r²SCAN predicts that Ga-1212 (Sr2YCu2GaO7) (for T = 600 K) has a median free path (heat carriers) of 3.8 nm, a median speed (heat carriers) of 2.5 km/s and a median lifetime (heat carriers) of 1.8 ps.

r2SCAN+U gives Mg2TaVO6 (R3) (at 300 K) a median free path (heat carriers) of 61 nm, a median speed (heat carriers) of 3.8 km/s and a median lifetime (heat carriers) of 12 ps.

r2SCAN+U gives SmMn(SeO3)2Cl (P-1, triclinic) (for T = 300 K) a median free path (heat carriers) of 17 nm, a median speed (heat carriers) of 2.1 km/s and a median lifetime (heat carriers) of 6.8 ps.

r2SCAN+U predicts that Mn3Cr3O8 (C2/m, monoclinic) (for T = 600 K) has a median free path (heat carriers) of 41 nm, a median speed (heat carriers) of 3.7 km/s and a median lifetime (heat carriers) of 9.7 ps.

r2SCAN+rVV10 predicts that EuPSe3 (P2_1/c, monoclinic) (for T = 600 K) has a median free path (heat carriers) of 14 nm, a median speed (heat carriers) of 1.8 km/s and a median lifetime (heat carriers) of 7.1 ps.

r2SCAN+rVV10 gives GeTe2F12 (Pnnm, orthorhombic) (for T = 300 K) a median free path (heat carriers) of 3.8 nm, a median speed (heat carriers) of 1.4 km/s and a median lifetime (heat carriers) of 2.4 ps.

r²SCAN predicts that Cr3Se3S (Cm) (at 600 K) has a median free path (heat carriers) of 11 nm, a median speed (heat carriers) of 2.5 km/s and a median lifetime (heat carriers) of 4.2 ps.

r²SCAN gives Na2ZnO2 (P2_1/c, monoclinic) (for T = 300 K) a median free path (heat carriers) of 17 nm, a median speed (heat carriers) of 2.7 km/s and a median lifetime (heat carriers) of 5.5 ps.

r²SCAN gives NiMnSe2 (P-3m1, trigonal) (for T = 600 K) a median free path (heat carriers) of 3.4 nm, a median speed (heat carriers) of 2.3 km/s and a median lifetime (heat carriers) of 1.5 ps.

r²SCAN gives CaSbAsO6 (P-31c, trigonal) (for T = 300 K) a median free path (heat carriers) of 41 nm, a median speed (heat carriers) of 3.3 km/s and a median lifetime (heat carriers) of 13 ps.

r²SCAN predicts that LaFeN2 (P3_121, trigonal) (for T = 600 K) has a median free path (heat carriers) of 40 nm, a median speed (heat carriers) of 3.0 km/s and a median lifetime (heat carriers) of 13 ps.

r²SCAN predicts that M'-HoTaO4 (for T = 600 K) has a median free path (heat carriers) of 11 nm, a median speed (heat carriers) of 2.7 km/s and a median lifetime (heat carriers) of 3.8 ps.

r²SCAN gives tetragonal Mo5Si3 (I4/mcm, tetragonal) (for T = 600 K) a median free path (heat carriers) of 32 nm, a median speed (heat carriers) of 3.6 km/s and a median lifetime (heat carriers) of 8.1 ps.

r2SCAN+U gives RbFe2F6 (Pnma, orthorhombic) (for T = 300 K) a median free path (heat carriers) of 7.1 nm, a median speed (heat carriers) of 1.9 km/s and a median lifetime (heat carriers) of 4.7 ps.

r²SCAN predicts that Mn2Ge (P6_3/mmc, hexagonal) (for T = 300 K) has a median free path (heat carriers) of 7.3 nm, a median speed (heat carriers) of 2.4 km/s and a median lifetime (heat carriers) of 3.1 ps.

r2SCAN+rVV10 predicts that HfZr2Se6 (P-3m1, trigonal) (for T = 300 K) has a median free path (heat carriers) of 56 nm, a median speed (heat carriers) of 2.4 km/s and a median lifetime (heat carriers) of 18 ps.

r²SCAN gives Mg3MoN3 (Cmcm, orthorhombic) (for T = 600 K) a median free path (heat carriers) of 18 nm, a median speed (heat carriers) of 4.1 km/s and a median lifetime (heat carriers) of 4.2 ps.

r²SCAN predicts that Li3Al(BO3)2 (P-1, triclinic) (for T = 600 K) has a median free path (heat carriers) of 13 nm, a median speed (heat carriers) of 3.8 km/s and a median lifetime (heat carriers) of 2.5 ps.

r²SCAN gives Ba4O3F2 (C2/m, monoclinic) (for T = 300 K) a median free path (heat carriers) of 9.3 nm, a median speed (heat carriers) of 1.8 km/s and a median lifetime (heat carriers) of 5.0 ps.

r2SCAN+U gives Ca5Cr3O12Cl (P6_3, hexagonal) (for T = 300 K) a median free path (heat carriers) of 7.3 nm, a median speed (heat carriers) of 2.6 km/s and a median lifetime (heat carriers) of 2.9 ps.

r²SCAN gives alpha-Li3BO3 (for T = 300 K) a median free path (heat carriers) of 31 nm, a median speed (heat carriers) of 4.1 km/s and a median lifetime (heat carriers) of 6.5 ps.

r2SCAN+U gives Sr3FeScO6 (R-3c, rhombohedral) (for T = 300 K) a median free path (heat carriers) of 20 nm, a median speed (heat carriers) of 3.3 km/s and a median lifetime (heat carriers) of 5.4 ps.

r²SCAN gives MoTeO6 (R-3, rhombohedral) (for T = 300 K) a median free path (heat carriers) of 33 nm, a median speed (heat carriers) of 5.1 km/s and a median lifetime (heat carriers) of 6.4 ps.

r²SCAN gives rock-salt KH (for T = 300 K) a median free path (heat carriers) of 28 nm, a median speed (heat carriers) of 2.2 km/s and a median lifetime (heat carriers) of 12 ps.